| Formula | Symmetry | System | Method | Result |
|---|---|---|---|---|
| cristobalite-like BPO4 | - | ε_biax = +1% in the (100) plane | PBEsol+D3 | elastic strain energy 1.363 meV per atom; mean in-plane stress σ∥ (positive = tensile) 2.209 GPa |
| ZrTaSi2 | P21/m | -1.6% uniaxial strain along [001] | PBE | average DOS within approximately ±0.2 eV of the Fermi level 0.456 states/eV per atom; elastic strain energy 2.371 meV per atom; uniaxial stress (+ tensile, − compressive) -2.984 GPa |